formula & space group & theory & result \\
\hline
SrLaMnSbO6 & Pc & r2SCAN+U & E_above_hull 0.0 meV/atom; volumetric mass density 6.25 g/cm^3; ΔH$_f$ (incl. SOC) -2.731 eV atom⁻¹ \\
AlGeO3 & P-31m & r²SCAN & E_above_hull 19 meV/atom; cohesion energy 5.66 eV atom⁻¹; volumetric mass density 4.21 g/cm^3 \\
F$_2$Li$_6$Mn$_2$O$_5$ & P1, #1 & r2SCAN+U & E_above_hull 85 meV/atom; volumetric mass density 3.22 g/cm^3 \\
MoO$_6$Pu & P2$_1$/c, #14 & r2SCAN+U & E_above_hull 16 meV/atom; volumetric mass density 5.32 g/cm^3 \\
Cl$_3$O$_{10}$Te$_2$Y$_5$ & C2/m, #12 & r²SCAN & E_above_hull 0.0 meV/atom; cohesion energy 5.78 eV atom⁻¹; volumetric mass density 4.79 g/cm^3; ΔH$_f$ (incl. SOC) -2.905 eV atom⁻¹ \\
Ag2GeF8 & C2/m & r2SCAN+rVV10 & E_above_hull 39 meV/atom; cohesion energy 3.50 eV atom⁻¹; volumetric mass density 5.18 g/cm^3 \\
BaSn2O3 & C2/c & r²SCAN & E_above_hull 83 meV/atom; cohesion energy 4.82 eV atom⁻¹; volumetric mass density 5.60 g/cm^3; ΔH$_f$ (incl. SOC) -1.963 eV atom⁻¹ \\
La2InSbO7 & Imma & r²SCAN & E_above_hull 0.0 meV/atom; cohesion energy 5.70 eV atom⁻¹; volumetric mass density 6.68 g/cm^3; ΔH$_f$ (incl. SOC) -2.729 eV atom⁻¹ \\
Pb2NiNpO8 & Cmmm & r2SCAN+U & E_above_hull 46 meV/atom; volumetric mass density 8.64 g/cm^3; ΔH$_f$ (incl. SOC) -1.719 eV atom⁻¹ \\
CaNiNpO$_6$ & C2/c, #15 & r2SCAN+U & E_above_hull 107 meV/atom; volumetric mass density 6.05 g/cm^3; ΔH$_f$ (incl. SOC) -2.452 eV atom⁻¹ \\
AlSe$_3$Y & Ama2, #40 & r2SCAN+rVV10 & E_above_hull 35 meV/atom; cohesion energy 4.80 eV atom⁻¹; volumetric mass density 4.06 g/cm^3 \\
AmCFO$_3$ & P$\bar{6}$2m, #189 & r²SCAN & E_above_hull 0.0 meV/atom; cohesion energy 5.83 eV atom⁻¹; volumetric mass density 7.54 g/cm^3; ΔH$_f$ (incl. SOC) -2.634 eV atom⁻¹ \\
Cs$_2$I$_5$In & I4mm, #107 & r2SCAN+rVV10 & E_above_hull 33 meV/atom; cohesion energy 2.64 eV atom⁻¹; volumetric mass density 4.24 g/cm^3; ΔH$_f$ (incl. SOC) -1.200 eV atom⁻¹ \\
FrInO$_8$Se$_2$ & P$\bar{3}$, #147 & r²SCAN & E_above_hull 0.0 meV/atom; volumetric mass density 4.78 g/cm^3; ΔH$_f$ (incl. SOC) -1.208 eV atom⁻¹ \\
BaCuS$_3$Sc & Cmcm, #63 & r²SCAN & E_above_hull 0.0 meV/atom; cohesion energy 5.03 eV atom⁻¹; volumetric mass density 4.43 g/cm^3 \\
Ba$_2$NpO$_6$Sr & P2$_1$/c, #14 & r2SCAN+U & E_above_hull 0.0 meV/atom; volumetric mass density 6.70 g/cm^3 \\